Computed values

diamond (carbon), +4.5% shear strain between [110] and [001] by r²SCAN -> lowest optical phonon at the zone centre (negative if imaginary) 1261 cm⁻¹, mean lattice thermal conductivity at 300 K 2225 W/(m K), mean lattice thermal conductivity at 300 K with a single isotope of each element 3161 W/(m K); vs observed: unstrained C (diamond, Fd-3m): thermal conductivity 2000 W/(m K) (293 K)